* Ag8Ru8O27 in No. 115: r2SCAN+U volume of the conventional unit cell 519.0 Å³, number of formula units Z 1